crystal  symmetry  theory  result
1T'-TaTe2  C2/m  r2SCAN+rVV10  C11 48.6 GPa; C12 26.3 GPa; C13 23.4 GPa; C22 105 GPa; C23 22.2 GPa; C33 111 GPa
MgZn3SeTe3  P3m1  DFT (r2SCAN)  volume 28 Å³/atom
ZrMoFe  Amm2  DFT (r2SCAN)  largest sphere-integrated spin magnetisation 2.64 Bohr magnetons; stabilization energy of the best altermagnetic state over the best competing magnetic state -265 meV per magnetic atom
CaV2O4  P21/c  r2SCAN+U  shear modulus of elasticity 102 GPa; Young modulus 258 GPa; lateral contraction ratio ν 0.27; density 4.61 g/cm^3; bulk modulus −V(∂P/∂V) 183 GPa; elastic anisotropy (universal index) 0.05